First-principles data

When Al1 As1 Be4 Se4 [I-4] is calculated with r²SCAN, the electronic permittivity by r2SCAN is 6.24. We ran r²SCAN on In2(N2H6)F8·2H2O [P-1] and found that its electronic permittivity by r2SCAN is 2.25. When K1 La1 Na1 O5 Ta1 [P4/nmm] is calculated with r²SCAN, the electronic permittivity by r2SCAN is 3.31. We ran r²SCAN on CsBiZnTe3 [Cmcm] and found that its electronic permittivity by r2SCAN is 10.52. When wurtzite aluminum nitride is calculated with r²SCAN, the electronic permittivity by r2SCAN is 4.20. Experiment gives AlN (P63mc) an electronic permittivity of 4.6. We ran r²SCAN on BN (boron nitride) [F-43m] and found that its electronic permittivity by r2SCAN is 4.45. In the lab, it shows an electronic permittivity of 4.46 (zincblende, 300 K). When HfGeO4 (hafnium germanate) [I4_1/amd] is calculated with r²SCAN, the electronic permittivity by r2SCAN is 4.00. When TlInF6 [Pmn21] is calculated with r²SCAN, the electronic permittivity by r2SCAN is 3.03.